{"formula": "GeSe", "sg": "P63/mmc, hexagonal", "case": "+2.4% (10-10) biaxial strain", "xc": "GGA-PBEsol", "DOS near E_F (about ±0.2 eV) [states/eV per atom]": 0.252, "average band velocity magnitude at E_F [10⁵ m/s]": 5.371, "E_strained − E_unstrained [meV/atom]": 7.704, "⟨σ_∥⟩ (tension positive) [GPa]": 2.500}
{"formula": "BaRhCu2", "case": "(11-20) film, about 8 Å thick (on the ordered crystal's own axes), with Pd for the outermost Cu", "xc": "HSE06", "DOS near E_F (about ±0.2 eV) [states/eV per atom]": 0.406}
{"formula": "Al4Nb2Lu", "sg": "I4/mmm, tetragonal", "case": "+2% (001) biaxial strain", "xc": "r²SCAN", "DOS near E_F (about ±0.2 eV) [states/eV per atom]": 0.479, "E_strained − E_unstrained [meV/atom]": 11.76, "⟨σ_∥⟩ (tension positive) [GPa]": 4.826}
{"formula": "CuRu2", "sg": "P-6m2, hexagonal", "case": "lattice parameters set to Ru2Rh values", "xc": "LDA", "DOS near E_F (about ±0.2 eV) [states/eV per atom]": 0.919, "highest spin moment of any atom [Bohr magnetons]": 0.000, "spin polarization near the Fermi level [%]": -0.14}
{"formula": "(010)-oriented NbHf3VC5 surface", "sg": "Imm2, orthorhombic", "case": "6.7 Å thick film", "xc": "rev-vdW-DF2", "DOS near E_F (about ±0.2 eV) [states/eV per atom]": 0.270}
{"formula": "AgNaCs2F6", "sg": "Fm-3m, cubic", "xc": "GGA-PBEsol", "remark": "doubtful: the average over energy may be far from the value at the Fermi level itself, and can even change the other way", "DOS near E_F (about ±0.2 eV) [states/eV per atom]": 0.934}
{"formula": "Nb2V3Al", "sg": "R-3m", "case": "+2.4% biaxial strain in the (11-20) plane", "xc": "HSE06", "DOS near E_F (about ±0.2 eV) [states/eV per atom]": 0.772, "E_strained − E_unstrained [meV/atom]": 11.28, "⟨σ_∥⟩ (tension positive) [GPa]": 4.909}
{"formula": "Co7Mn", "sg": "Fm-3m, cubic", "case": "-1% (110) biaxial strain", "xc": "r²SCAN", "DOS near E_F (about ±0.2 eV) [states/eV per atom]": 0.578, "spin polarization near the Fermi level [%]": -51.28, "highest spin moment of any atom [Bohr magnetons]": 3.184}
{"formula": "Al2RuW", "sg": "Cmcm, orthorhombic", "xc": "r²SCAN", "DOS near E_F (about ±0.2 eV) [states/eV per atom]": 0.737}
{"formula": "In2La3", "sg": "Immm, orthorhombic", "xc": "mBEEF", "DOS near E_F (about ±0.2 eV) [states/eV per atom]": 0.778}
{"formula": "NbTi3C2N2", "sg": "R3m, rhombohedral", "xc": "r2SCAN+D3(BJ)+SOC", "DOS near E_F (about ±0.2 eV) [states/eV per atom]": 0.358}
{"formula": "Zn3Ti5", "sg": "Cmmm, orthorhombic", "xc": "HISS+SOC", "DOS near E_F (about ±0.2 eV) [states/eV per atom]": 0.534}
{"formula": "Se", "sg": "Pm-3m", "xc": "vdW-DF3-opt1", "DOS near E_F (about ±0.2 eV) [states/eV per atom]": 0.511, "average band velocity magnitude at E_F [10⁵ m/s]": 15.48}
{"formula": "AlPtYGe", "sg": "Cmcm, orthorhombic", "case": "lattice parameters set to LaPtAlGe values", "xc": "vdW-DF3-opt2", "DOS near E_F (about ±0.2 eV) [states/eV per atom]": 0.605}
{"formula": "Pd2Ni3Co", "sg": "P2/m, monoclinic", "xc": "r²SCAN", "DOS near E_F (about ±0.2 eV) [states/eV per atom]": 0.901, "spin polarization near the Fermi level [%]": -68.57, "highest spin moment of any atom [Bohr magnetons]": 2.054}
{"formula": "AgF2", "sg": "P21/c", "case": "+1% biaxial strain in the (001) plane, other dimensions held", "xc": "TASK", "DOS near E_F (about ±0.2 eV) [states/eV per atom]": 0.403}
{"formula": "ordered InSn0.5Ge0.5S2", "sg": "P2/m, monoclinic", "xc": "GGA-PBEsol", "DOS near E_F (about ±0.2 eV) [states/eV per atom]": 0.413, "polycrystalline shear modulus in the Voigt-Reuss-Hill approximation [GPa]": 23.93, "Hill-averaged Young's modulus [GPa]": 64.08, "isotropic Poisson ratio (VRH)": 0.339, "v_L (polycrystal) [km/s]": 4.312, "aggregate shear-wave velocity V_S [km/s]": 2.127}
{"formula": "ZnCoRhTi", "sg": "F-43m, cubic", "xc": "r²SCAN", "DOS near E_F (about ±0.2 eV) [states/eV per atom]": 0.163, "average band velocity magnitude at E_F [10⁵ m/s]": 3.845, "polycrystalline shear modulus in the Voigt-Reuss-Hill approximation [GPa]": 95.87, "Hill-averaged Young's modulus [GPa]": 248.8, "elastic stiffness constant C11 [GPa]": 308.7, "elastic stiffness constant C12 [GPa]": 153.3}
{"formula": "InRu2Y3", "sg": "P4/mmm, tetragonal", "case": "uniaxially strained by +1% along [100]", "xc": "HSEsol", "DOS near E_F (about ±0.2 eV) [states/eV per atom]": 0.398, "E_strained − E_unstrained [meV/atom]": 0.727, "tension-positive uniaxial stress [GPa]": 1.376}
{"formula": "Cu4CoNb", "sg": "F-43m, cubic", "case": "ε_biax = +3% in the (001) plane, all other strains zero", "xc": "r2SCAN+rVV10", "remark": "doubtful: the average over energy may be far from the value at the Fermi level itself, and can even change the other way", "DOS near E_F (about ±0.2 eV) [states/eV per atom]": 0.384}
{"formula": "RhMoNbTa", "sg": "P4mm, tetragonal", "xc": "GGA-PBEsol", "DOS near E_F (about ±0.2 eV) [states/eV per atom]": 0.738, "average band velocity magnitude at E_F [10⁵ m/s]": 4.001, "polycrystalline shear modulus in the Voigt-Reuss-Hill approximation [GPa]": 82.26, "Hill-averaged Young's modulus [GPa]": 221.6, "elastic stiffness constant C11 [GPa]": 359.1, "elastic stiffness constant C12 [GPa]": 200.0}
{"formula": "BeCuSe2", "sg": "I-42d, tetragonal", "case": "uniaxially strained by -0.5% along [110]", "xc": "GGA-PBEsol", "DOS near E_F (about ±0.2 eV) [states/eV per atom]": 0.660, "E_strained − E_unstrained [meV/atom]": 0.124, "tension-positive uniaxial stress [GPa]": -0.336}
{"formula": "PtPdNi2SiGe3", "sg": "Pm", "xc": "rSCAN", "DOS near E_F (about ±0.2 eV) [states/eV per atom]": 0.315}
{"formula": "Co4MoNb5", "sg": "P4/mmm, tetragonal", "xc": "r²SCAN", "DOS near E_F (about ±0.2 eV) [states/eV per atom]": 1.060}